DFT results

Task: estimate the r2SCAN+U result for Na2NiO3 [#70].
Answer: zz component of the Ni electric-field-gradient tensor in its principal axis system 1.45 ×10²¹ V/m², quadrupole asymmetry parameter for nickel 0.39, Ni quadrupolar coupling constant CQ (absolute value) 5.68 MHz and highest nuclear quadrupole resonance frequency of nickel 2.91 MHz